Calculated properties

According to HSE06@PBE, a neutral Hf_i center in HfMgO8Ta2 (C2) (24-atom cell) has a computed maximum bandgap in the neighbourhood of the Fermi energy of 2.946 eV and a computed E_LUMO − E_HOMO of 0.091 eV.